First-principles data

formula	space group	system	functional	remark	result	expt.
Na2SnGeBr6	#146	-	r²SCAN+rVV10 shifted to the HSE06 gap	-	ordinary refractive index at 589 nm 2.15; refractive index for 589 nm light polarised parallel to the c-axis 2.14	-
SrCrF5	#15	-	r²SCAN+U	-	maximum spin moment within an atomic sphere 2.37 μ_B; average spin splitting in the highest 1 eV of occupied states 0.011 eV; avg. spin splitting (CBM to CBM + 1 eV) 0.002 eV; ΔE (lowest non-altermagnetic order minus lowest altermagnetic order) 0.0 meV per magnetic atom	-
SrCaNF	#160	(11-20) facet, 10.8 Å slab	sX-LDA	-	calculated lowest direct band-gap energy E_dir 1.218 eV	-
Bi2MgO4	#12	(20-1) facet, Bi termination above O	r2SCAN meta-GGA	-	E_surf 0.55 J/m2	-
Sr6SnO8	Fm-3m	interstitial O	r²SCAN with HSE06 band edges	-	ZPL position for hole capture by a center of charge -1 2.71 eV; classical nonradiative hole-trapping barrier (defect charge -1 before capture) 0.01 eV	-
TaMoRhCu5	#8	2/2 superlattice	DFT-LDA	-	average DOS within approximately ±0.4 eV of the Fermi level 0.797 states/eV per atom	-
Ca3Ga2GeSi	Imm2	-	r2SCAN meta-GGA	-	ρλ figure of merit along the worst transport axis 187 ×10⁻¹⁶ Ω m²	-
AlB2-type zirconium diboride	-	-	r2SCAN meta-GGA	-	mean Bader basin volume V_Bader of Zr 11.9 Å3; mean Bader basin volume V_Bader of B 9.5 Å3	-
cubic perovskite lead metagermanate	-	-	HSE06 hybrid DFT	-	calculated band gap E_g 0.92 eV	PbGeO3 (phase not stated): optical gap 3.94 eV (powder, nanostructure, flower-like microstructures of nanorods 100-300 nm wide, optical absorption edge)
BiMnPa2O8	#82	-	r2SCAN meta-GGA	-	Mn NQCC (absolute value) 41.6 MHz; highest ν_NQR(Mn) 12.5 MHz	-
Li4RuTcO6	C2	-	r2SCAN meta-GGA	-	root-mean-square displacement of Li along one axis at 298 K 0.126 Å; root-mean-square displacement of Ru along one axis at 298 K 0.057 Å; root-mean-square displacement of Tc along one axis at 298 K 0.058 Å; root-mean-square displacement of O along one axis at 298 K 0.074 Å	-
NASICON-type BaTi4(PO4)6	-	T/K = 300	r2SCAN meta-GGA	-	a-axis lattice thermal conductivity 1.8 W m⁻¹ K⁻¹; LTC along the b-axis 1.8 W m⁻¹ K⁻¹; lattice part of the thermal conductivity along c 2.1 W m⁻¹ K⁻¹	-
LiHF2	R-3m	-	r2SCAN meta-GGA	-	Fröhlich α (electrons) 4.23; stabilisation energy of the electron polaron 496 meV; polaron-renormalized electron effective mass 2.1 m0; α_h 11.9; mean longitudinal optical phonon energy 110 meV	-
V3Sn	Cmcm	-	r2SCAN meta-GGA	-	maximum on-site magnetic moment 0.95 μ_B; spontaneous magnetization 0.00 T; magnitude of the spin polarisation of the Fermi-level density of states 0.00 %; magnetic energy difference ΔE = E_other − E_FM (lowest-energy other order) -16 meV per magnetic atom	-
PbNb(PO4)2	C2/m	-	r2SCAN meta-GGA	-	Nb-projected spin moment magnitude from a calculation with spin-orbit coupling 0.45 μ_B	-
BeZn6S7	#160	-	HSE06 hybrid DFT	-	calculated lowest direct band-gap energy E_dir 3.614 eV; median energy of optical excitations 7.670 eV	-
YMnInS3	Pnma	-	r2SCAN meta-GGA	-	electric field gradient (EFG) V_zz at indium nuclei -10.3 ×10²¹ V/m²; In quadrupolar asymmetry parameter η_Q 0.20; In NQCC (absolute value) 192 MHz; highest ν_NQR(In) 32.0 MHz	-
copper(II) selenate	#62	-	r2SCAN meta-GGA	-	phonon free energy at 50 K 72 meV per atom; phonon free energy at 100 K 70 meV per atom; phonon free energy at 200 K 60 meV per atom; phonon free energy at 298 K 42 meV per atom; phonon free energy at 600 K -46 meV per atom; phonon free energy at 1000 K -217 meV per atom	-
Pt8Al	#139	[001] axis strained uniaxially by -3%	DFT-LDA	-	mean atomic volume 14.6 Å^3/atom	-
Sb2O3	Pccn	Al on Sb's site	HSE06 hybrid DFT	further charges may be stable	E(0/-2) - E_VBM 2.76 eV; E_CBM - E(0/-2) 0.43 eV	-
BaTi4O9	Pmmn	interstitial O	r²SCAN with HSE06 band edges	further charges may be stable	E(0/-2) - E_VBM 2.30 eV; E_CBM - E(0/-2) 2.14 eV	-
LiPmSe2	R-3m	-	r2SCAN meta-GGA	-	mean atomic volume 24.6 Å^3/atom	-
post-perovskite CaRhO3	-	-	r2SCAN meta-GGA	-	net spin moment 0.20 Bohr magnetons per atom	-
amorphous SiCaON (28.8 at.% Si, 9.6 at.% Ca, 50.5 at.% O and 11.1 at.% N)	-	-	r²SCAN+rVV10	a learned potential made the glass	harmonic vibrational heat capacity per unit mass at 100 K 0.260 kJ/(kg K); harmonic vibrational heat capacity per unit mass at 150 K 0.410 kJ/(kg K); harmonic vibrational heat capacity per unit mass at 200 K 0.534 kJ/(kg K); harmonic vibrational heat capacity per unit mass at 250 K 0.637 kJ/(kg K); harmonic vibrational heat capacity per unit mass at 300 K 0.721 kJ/(kg K); harmonic vibrational heat capacity per unit mass at 400 K 0.847 kJ/(kg K)	-